First-principles data

Formula  Symmetry  Method  Result
Fe₄K₁₃O₁₇  I4  r²SCAN+U  volume of the conventional unit cell (68 atoms) 1209 Å³; volume per atom 17.78 Å³
CaAc2Te7  Cmcm  r²SCAN+rVV10  cell volume (Z = 4) 1341 Å³
VRhSb  F-43m  SevenNet-0 (machine-learned potential)  cell volume (12 atoms) 224.5 Å³
MgIn5S8  F-43m  r²SCAN  unit cell volume (56 atoms) 1300 Å³
Zn₄NiTi₅  P4/mmm  r²SCAN  conventional cell volume 149.6 Å³; number of formula units Z 1
W₄S₃Se₅  Pm  r²SCAN+D3(BJ)  unit-cell volume 234.5 Å³; number of formula units Z 1
ZnK₃F₆  P1̄  r²SCAN  unit-cell volume (10 atoms) 161.8 Å³
AgInTe2  I-42d  GGA-PBE  volume of the unit cell (16 atoms) 561.0 Å³; volume per atom 35.06 Å³
VS  P6̄m2  TM  unit cell volume (Z = 1) 25.93 Å³
β-FeSO₄  -  GGA-PBEsol  cell volume (24 atoms) 280.3 Å³; volume per atom 11.68 Å³
Al₂ZnSc₃  P4/mmm  r²SCAN  unit cell volume 113.8 Å³; number of atoms in the cell 6
Pt₄Nb  I4/m  LDA  unit cell volume 150.7 Å³; number of formula units Z 2; volume per atom 15.07 Å³